Calculated properties

Formula, Symmetry, System, Method, Remark, Result
MnNi2Ge, #63, -, DFT (r2SCAN), -, imaginary dielectric function ε2 (interband only) at 3 eV 13; imaginary dielectric function ε2 (interband only) at 5 eV 9.2
Sr5BaTe6, #12, -, r2SCAN+rVV10, -, distance to the convex hull 7 meV per atom; atomisation energy per atom 4.29 eV/atom; volumetric mass density 4.88 g/cm^3; ΔHf (incl. SOC) -2.038 eV/atom
Ba2FeTaO6, Fm-3m, P4/mmm order with 100% unlike pairs, hybrid DFT (HSE06), not the ground state, calculated E_gap 2.80 eV
Lu4Se5S, P-1, -, DFT (r2SCAN), without LO-TO splitting, ω_max(Γ) 271 cm⁻¹